r2SCAN+SOC gives Ti$_{2}$CuAl in #47 a conventional cell volume of 59.97 Å³ and a number of atoms in the cell of 4. r2SCAN+rVV10 gives Tl2HgS4 in I-4 a conventional cell volume (14 atoms) of 366.2 Å³.